Calculated properties

At the DFT (r2SCAN) level, YSF (P-6m2) shows a lowest optical-branch frequency at the BZ center (negative for an imaginary mode) of 153.2 cm-1, a mean κ_lat (T = 300 K) of 7.734 W/m·K, a κL (⊥ c, 300 K) of 7.579 W/m·K, a κL,c(300 K) of 8.045 W/m·K and an isotropic average of the lattice thermal conductivity tensor at 300 K in the absence of isotopic disorder of 7.745 W/m·K.
According to r2SCAN+U, Mo2CaO4 (Pmmn) (at 600 K) has a phonon thermal conductivity (κph) of 4.9 W/m·K, a phonon thermal conductivity of the isotopically pure crystal of 5.0 W/m·K, a lattice thermal conductivity of a polycrystal with 100 nm grains of 3.9 W/m·K, a lattice thermal diffusivity (D_lat) of 1.7 mm²/s, an isochoric heat capacity Cv of 2.89 MJ/(m³ K) and a specific-heat-weighted anharmonic phonon linewidth in percent of frequency of 2.4.
At the DFT-PBEsol level, Ta2ZrWC3 (R3m) shows a calculated band gap of 0.00 eV.
At the evGW0@r2SCAN level, LiScBaSSe2 (Cmcm) (+2% biaxial strain in the (100) plane, other dimensions held) shows a calculated Eg^dir of 3.236 eV.
At the hybrid DFT (HSE06) level, Fe2P-type Pd2Ge shows an E_form of -0.68 eV/atom.
According to r2SCAN+rVV10, CaInP (P3m1) has an average electron effective mass of 0.40 m_e.
According to r2SCAN+rVV10, CaSeO4·2H2O (C2/c) has a Pugh ratio (K/G) of 2.69, a P-wave velocity VP of 4.97 km/s, a transverse elastic wave velocity vt of 2.48 km/s, a mean acoustic wave velocity of 2.78 km/s, a Debye temperature TD of 376 K and a lower limit of lattice thermal conductivity of 1.1 W/m·K.
At the DFT (r2SCAN) level, electron self-trapping in chalcopyrite CuBS2 (remark: no self-trapped carrier was found) shows a self-trapping energy of 0.00 eV.
At the PET-OMat-S (machine-learned potential) level, ordered Hf0.5Zr1.25Ti0.25CN (C2/m) shows a polycrystalline shear wave velocity of 4.306 km/s and an elastic-constant Debye temperature TD of 616.9 K.
At the DFT (r2SCAN) level, Mn2NpSi2 (I4/mmm) shows a near-Fermi-level density of states (DOS, window half-width ≈ 0.2 eV) of 0.761 states/eV per atom, a spin polarization near the Fermi level of -20.92 % and a largest single-site spin moment (m_max) of 3.476 μB.
At the hybrid DFT (HSE06) level, the Zn2CdSe2Te(11-20) surface (P3m1) (8.4 Å film) shows a calculated band gap of 2.48 eV.
At the r2SCAN with HSE06's shift level, amorphous Ge21Sb18Te61 (remark: a learned potential made the glass) shows a refractive index n at λ = 1550 nm of 4.890.
According to r2SCAN+rVV10, the 1L-SnSe2/Tl(0001) interface has an ideal work of separation (unrelaxed) of 0.752 J m-2, a sheet-to-surface distance of 2.72 Å, a work function Φ of the contact of 3.70 eV and a shift of the vacuum level caused by the 2D overlayer of 1.37 eV.
According to r2SCAN + SOC, TlBS3 (P21/c) has an electrical conductivity per relaxation time σ/τ of the undoped material at 900 K of 7.8e-05 ×10¹⁸ per Ω m s.
According to r2SCAN+rVV10, PtNi2Rb2Se4 (Fmmm) has an E above hull of 9 meV atom⁻¹, a cohesive energy of 3.91 eV/atom, a crystallographic density Dx of 5.99 g/cm3 and a formation energy per atom including spin-orbit coupling of -0.743 eV/atom.
According to DFT (r2SCAN), the fergusonite NbYO4(110) surface (C2/c) (YO-terminated, with O beneath) has a displacement of surface oxygen atoms away from the middle of the slab of 0.16 Å and a displacement of surface yttrium atoms away from the middle of the slab of -0.31 Å.